Task: estimate the r2SCAN+U result for GaFeF5 (Immm).
Answer: T_N 0.98 K, T_MF 7.7 K, asymptotic Curie temperature -12 K, bandwidth of the spin-wave dispersion 1.2 meV and maximum magnon velocity v_max 0.63 km/s

Task: estimate the r2SCAN+U+rVV10 result for Mo2WCl12 (P-31m).
Answer: T_N 51 K, T_MF 137 K, asymptotic Curie temperature -134 K, bandwidth of the spin-wave dispersion 24 meV and maximum magnon velocity v_max 9.4 km/s

Task: estimate the r2SCAN+U result for PdCoBi2O6 (P21/c).
Answer: T_N 21 K, T_MF 26 K, asymptotic Curie temperature -14 K, bandwidth of the spin-wave dispersion 5.7 meV, maximum magnon velocity v_max 2.7 km/s and lowest magnon propagation speed 1.6 km/s

Q: What does r²SCAN give for PdCuLiO4 (Imma)?
A: The T_N is 112 K, the T_MF is 215 K, the asymptotic Curie temperature is 60 K, the bandwidth of the spin-wave dispersion is 119 meV, the maximum magnon velocity v_max is 13 km/s and the lowest magnon propagation speed is 7.2 km/s.

Task: estimate the r²SCAN result for Sr2YCu2FeO7 (Ima2).
Answer: T_N 253 K, T_MF 653 K, asymptotic Curie temperature -631 K, bandwidth of the spin-wave dispersion 441 meV, maximum magnon velocity v_max 43 km/s and lowest magnon propagation speed 15 km/s

Task: estimate the r²SCAN result for YFeAl3 (Pnma).
Answer: T_N 446 K, T_MF 617 K, asymptotic Curie temperature 257 K, bandwidth of the spin-wave dispersion 314 meV and maximum magnon velocity v_max 40 km/s

Task: estimate the r2SCAN+U result for mawbyite (PbFe2As2O10H2).
Answer: T_N 34 K, T_MF 119 K, asymptotic Curie temperature -131 K, bandwidth of the spin-wave dispersion 12 meV and maximum magnon velocity v_max 5.7 km/s

Q: What does r²SCAN give for LiTlPdF6 (P42nm)?
A: The T_N is 1.5 K, the T_MF is 20 K and the asymptotic Curie temperature is -20 K.

Q: What does r²SCAN give for Fe3LaCa2O8 (Pmc21)?
A: The T_N is 692 K, the T_MF is 1010 K, the asymptotic Curie temperature is -963 K, the bandwidth of the spin-wave dispersion is 115 meV and the maximum magnon velocity v_max is 40 km/s.

Task: estimate the r2SCAN+U result for FeRbF4 (Pbcm).
Answer: T_N 139 K, T_MF 304 K, asymptotic Curie temperature -310 K, bandwidth of the spin-wave dispersion 31 meV, maximum magnon velocity v_max 14 km/s and lowest magnon propagation speed 1.7 km/s
As measured, FeRbF4 (phase not stated) has a Néel temperature of 133.4 K.

Task: estimate the r²SCAN result for Al2ZrSc9 (P4/mmm).
Answer: T_N 187 K, T_MF 275 K and asymptotic Curie temperature 187 K

Q: What does r2SCAN+U give for SrCoF4 (Ama2)?
A: The T_N is 54 K, the T_MF is 136 K, the asymptotic Curie temperature is -142 K, the bandwidth of the spin-wave dispersion is 23 meV and the maximum magnon velocity v_max is 9.6 km/s.